{"compound": "La2 Ni1 S6 Zn1", "space_group": "R-3", "method": "PET-OMAD-S (machine-learned potential)", "unit cell volume (hexagonal axes, 30 atoms) [Å³]": 574.1}
{"compound": "2H-lead iodide", "space_group": "P-3m1", "method": "DFT-LDA", "volume of the conventional unit cell (Z = 1) [Å³]": 117.1}
{"compound": "Co1 Ge1 H1 La1", "space_group": "P4/nmm", "method": "DFT (PBEsol)", "cell volume [Å³]": 125.3, "number of atoms in the cell": 8}
{"compound": "Co1 Fe1 Ni1", "space_group": "P3m1", "method": "DFT (PBEsol)", "unit cell volume (Z = 1) [Å³]": 31.86}
{"compound": "Ca1 Lu1 S2", "space_group": "P4/mmm", "method": "DFT (r2SCAN)", "unit cell volume (Z = 1) [Å³]": 83.35, "volume per atom [Å³]": 20.84}
{"compound": "Mg1 Si4 Sn5 Te12", "space_group": "P312", "method": "r²SCAN+rVV10", "conventional cell volume (Z = 1) [Å³]": 714.3}
{"compound": "LuScTa2O8", "space_group": "I-4m2", "method": "hybrid DFT (HSE06)", "volume of the unit cell (24 atoms) [Å³]": 326.6}
{"compound": "Na1 O5 P1 Sn1", "space_group": "C2/c", "method": "DFT (PBEsol)", "unit cell volume [Å³]": 386.0, "number of formula units Z": 4}